First-principles data

At the r²SCAN level, AgPt2F11 in I4/mcm, #140 shows a d ln M/d ln V of 0.11 and a bulk modulus of 34.6 GPa.

At the r²SCAN level, ZrNb2Mn3 in P4/mmm, #123 shows a d ln M/d ln V of 1.77 and a bulk modulus of 94.3 GPa.

At the r²SCAN level, Mn3FeIr12 in P4/mmm, #123 shows a d ln M/d ln V of 1.14 and a bulk modulus of 290 GPa.

According to r²SCAN, MgMnCu4 in F-43m, #216 has a d ln M/d ln V of 0.24 and a bulk modulus of 114 GPa.

At the r²SCAN level, Zr4CoCuAs2 in Pm, #6 shows a d ln M/d ln V of 2.93 and a bulk modulus of 140 GPa.

According to r2SCAN+U, YFe2O4 in C2/m has a d ln M/d ln V of 0.07 and a bulk modulus of 159 GPa.

According to r²SCAN, Y2VZnN in P4/mmm, #123 has a d ln M/d ln V of 0.71 and a bulk modulus of 101 GPa.

According to r²SCAN, V6WRu5 in Cmmm, #65 has a d ln M/d ln V of 4.11 and a bulk modulus of 257 GPa.

At the r²SCAN level, MnZr2S4 in C2/m, #12 shows a d ln M/d ln V of 0.59 and a bulk modulus of 71.8 GPa.

According to r²SCAN, Ba4Ir3O10 in P21/c has a d ln M/d ln V of 0.20 and a bulk modulus of 110 GPa.

At the r²SCAN level, Sc3Co2Pd in P4/mmm, #123 shows a d ln M/d ln V of 1.66 and a bulk modulus of 108 GPa.

At the r2SCAN+U level, Mn5Sn(PO4)6 in P1, #1 shows a d ln M/d ln V of 0.20 and a bulk modulus of 131 GPa.

At the r²SCAN level, VMn3Pd12 in P4/mmm, #123 shows a d ln M/d ln V of 0.64 and a bulk modulus of 166 GPa.

According to r²SCAN, Ti3Pd2Cu in Cmmm, #65 has a d ln M/d ln V of 0.90 and a bulk modulus of 151 GPa.

At the r²SCAN level, V2CrB2 in P4/mbm, #127 shows a d ln M/d ln V of 13.4 and a bulk modulus of 261 GPa.

According to r²SCAN, Sc6InSi2 in Immm, #71 has a d ln M/d ln V of 0.55 and a bulk modulus of 78.9 GPa.

At the r²SCAN level, VMn11Ga2Al2 in R-3m, #166 shows a d ln M/d ln V of 0.67 and a bulk modulus of 92.9 GPa.

At the r²SCAN level, TiTa4Nb in P-3m1, #164 shows a d ln M/d ln V of 14.3 and a bulk modulus of 174 GPa.

According to r²SCAN, HfMnCo2 in Fm-3m, #225 has a d ln M/d ln V of 0.73 and a bulk modulus of 166 GPa.

At the r²SCAN level, La2RhAl4Ge2 in I4/mmm shows a d ln M/d ln V of -0.93 and a bulk modulus of 84.9 GPa.

At the r²SCAN level, BaNiN in Pnma shows a d ln M/d ln V of 0.91 and a bulk modulus of 62.1 GPa.

At the r²SCAN level, KTi5Se8 in C2/m, #12 shows a d ln M/d ln V of 1.30 and a bulk modulus of 49.8 GPa.

At the r2SCAN+U level, FeTiO4 in I-4m2, #119 shows a d ln M/d ln V of 0.31 and a bulk modulus of 161 GPa.

According to r²SCAN, CrZnAl2 in I-4m2 has a d ln M/d ln V of 1.17 and a bulk modulus of 93.3 GPa.